Computed values

Compound & Symmetry & System & Method & 4ph share of the total scattering rate of heat-carrying phonons at 300 K (phonon BTE with an ML potential) [%] & Cutoff MFP giving half of the total lattice thermal conductivity at 300 K by the BTE with a machine-learned force field [nm] & Lattice thermal conductivity κ$_{a}$ at 300 K (Boltzmann transport, ML potential) [W/m·K] & MLIP-based phonon thermal conductivity in the b direction at 300 K from Boltzmann transport theory [W/m·K] & c-axis κ$_{lat}$ at 300 K from Boltzmann transport with a machine-learned force field [W/m·K] \\
\hline
CuBe30AlTe32 & P-43m & temperature: 300 & Boltzmann equation in PET-MAD, on a structure that the potential relaxed and DFT didn't & 7.7 & 260.7 & 26.34 & 26.34 & 26.34 \\